Simulation summary

According to r2SCAN+rVV10, Cu2GaAlTe4 in I-4 has an E_hull of 1 meV atom⁻¹, an E_coh of 3.49 eV per atom, a ρ_calc of 5.65 g cm⁻³ and a formation energy E_f calculated with spin–orbit coupling (SOC) of -0.349 eV per atom.
According to r2SCAN, Ba3Ta6Si4O26 in P-62m has a K/G of 1.35, a speed of sound (longitudinal) of 6.00 km/s, a sound velocity vT (shear mode) of 3.66 km/s, an average speed of sound of 4.04 km/s, a Debye temperature (ΘD) of 499 K and a minimum phonon thermal conductivity of 1.3 W/m-K.
According to r2SCAN, Y3PdPt in P-1 has an yttrium 4d density of states at the Fermi energy per eV per yttrium atom of 1.04, a palladium 4d density of states at the Fermi energy per eV per palladium atom of 0.14 and a platinum 5d density of states at the Fermi energy per eV per platinum atom of 0.13.
According to r2SCAN, ScGe2 in Cmcm (at 600 K) (remark: metallic, and in good metals electrons carry most of the heat; by r2SCAN, their part is 38 W/(m K) at 300 K; the lattice part leaves out scattering by electrons, so may be too high) has an a-axis phonon thermal conductivity κph of 3.7 W/m-K, a κL along b of 1.9 W/m-K and a lattice thermal conductivity κl in the c direction of 4.3 W/m-K.
At the r2SCAN level, CuInHfS4 in Imma (evaluated at temperature T = 300 K) shows a lattice thermal conductivity along the a axis within a single 100 nm grain of 2.3 W/m-K, a lattice thermal conductivity along the b axis within a single 100 nm grain of 1.7 W/m-K and a κL ∥ c (within one 100 nm grain) of 1.5 W/m-K.
According to r2SCAN, BaAgF4 in C2/c has a mean local plus induced spin moment per Ag atom of 1 μ_B.
At the r2SCAN level, WPtAg in P4/nmm shows an electronic density of states near the Fermi level (within about 0.2 eV) of 0.407 states/eV per atom.
According to r2SCAN, NbCuGa in I4/mmm has an interband imaginary permittivity ε″ at 0.5 eV of 47, an interband imaginary permittivity ε″ at 0.75 eV of 30, an interband imaginary permittivity ε″ at 1 eV of 22, an interband imaginary permittivity ε″ at 1.25 eV of 21, an interband imaginary permittivity ε″ at 1.5 eV of 23 and an interband imaginary permittivity ε″ at 2 eV of 21.
At the r2SCAN+rVV10 level, h-BN in P63/mmc shows a K/G of 1.45, a speed of sound (longitudinal) of 10.9 km/s, a sound velocity vT (shear mode) of 6.56 km/s, an average speed of sound of 7.26 km/s, a Debye temperature (ΘD) of 1045 K and a minimum phonon thermal conductivity of 3.1 W/m-K. In the lab, it shows a longitudinal speed of sound of 5.03 km/s (hexagonal) and a Debye temperature of 598 K (hexagonal (hBN), calorimetric, two-dimensional Debye model (T^2 law), fit to low-temperature data, low-temperature specific heat). In the lab, BN (zincblende, F-43m) shows a transverse speed of sound of 10780 m/s (orientational average, from measured elastic moduli).
According to r2SCAN, Pd8AgAl2 in Immm has a lightness (L*) of 82, a CIELAB a* of 0.00, a b* of 3 and a chroma in the CIE L*a*b* colour space of 3.
According to r2SCAN, Co2NiZnC in P4/mmm has a Ni NQCC (absolute value) of 6.39 MHz, a frequency of the uppermost Ni NQR line of 3.20 MHz, a principal EFG component Vzz at the Zn site of -1.18 ×10²¹ V/m², an asymmetry parameter η of the Zn EFG tensor of 0.00, a Zn NQCC (absolute value) of 3.48 MHz and a frequency of the uppermost Zn NQR line of 1.04 MHz.
According to r2SCAN, K6CdF8 in Fm-3m has a ⟨q_Bader⟩(K) of 0.88 e, a ⟨q_Bader⟩(Cd) of 1.45 e and a ⟨q_Bader⟩(F) of -0.84 e.
At the r2SCAN level, Sr2Au3Ga5 in Ibam shows a 5d-projected electron count per Au site in the occupied bands of 9.6, an occupied Au 5d band center relative to the Fermi level of -5.10 eV, a 4s-projected electron count per Ga site in the occupied bands of 1.3, an occupied Ga 4s band center relative to the Fermi level of -6.33 eV, a 4p-projected electron count per Ga site in the occupied bands of 2.4 and an occupied Ga 4p band center relative to the Fermi level of -3.06 eV.
At the r2SCAN+rVV10 level, dipotassium monosulfide in P6_3/mmc shows a modulus of elasticity in shear of 11.1 GPa, a Young's modulus (Y) of 28.9 GPa, a Poisson ratio of 0.30, a ρ_calc of 2.21 g cm⁻³, a bulk modulus B of 22.2 GPa and a universal anisotropic index of 1.3. In experiments on K2S (C1 (antifluorite), Fm-3m), the density is 1.805 g/cm³.
According to r2SCAN+rVV10 with HSE06 band edges, a LaOI/WTeSe van der Waals heterostructure has a conduction band offset Ec(LaOI) − Ec(WTeSe) of 1.39 eV.
According to r2SCAN, Ag5GaAl6 in C2/m has an interband imaginary permittivity ε″ at 3 eV of 12 and an interband imaginary permittivity ε″ at 5 eV of 3.1.